C₁₀H₁₄O₄Pt (P-1, #2) by HSE06+BSE -> spectral position of the lowest-energy bright exciton 2.912 eV
NiN₄H₆O₄ (C2/m, #12), at p = 4 GPa by HSE06+BSE -> spectral position of the lowest-energy bright exciton 1.777 eV